Computed values

r²SCAN+rVV10 predicts that orthorhombic perovskite SrSnO<sub>3</sub> (space group Pnma) has a highest value of the Brillouin figure n⁷p²/(ρv) of 53.5 10⁻⁹ m² s/kg, an orientation-averaged dn/dp of -3.83 10⁻³ per GPa, a maximum stress-optic constant C of 3.6 per TPa and a maximum acousto-optical figure of merit n⁶p²/(ρv³) for longitudinal sound waves of 2.14 10⁻¹⁵ s³/kg.

r²SCAN+rVV10 predicts that Br2 Cl4 K2 Te1 (space group I4/m) has a highest value of the Brillouin figure n⁷p²/(ρv) of 867.8 10⁻⁹ m² s/kg, an orientation-averaged dn/dp of 56.89 10⁻³ per GPa, a maximum stress-optic constant C of 34.38 per TPa and a maximum acousto-optical figure of merit n⁶p²/(ρv³) for longitudinal sound waves of 77.4 10⁻¹⁵ s³/kg.